Compound; Symmetry; Theory; Centre of the most intense infrared absorption band [cm^-1]; Integrated intensity of the strongest infrared absorption band [km/mol]; Total IR intensity [km/mol]; Wavenumber of the highest-lying longitudinal polar phonon [cm^-1]
TlAgSe; Pnma; r2SCAN; 112; 180; 589; 152
Li2B2Se5; C2/c; r2SCAN; 624; 429; 3016; 642